crystal, symmetry, functional, volume of the conventional unit cell [Å³], number of atoms in the cell
Lu3CuAg2O6, C2/m, hybrid DFT (HSE06), 370.8, 24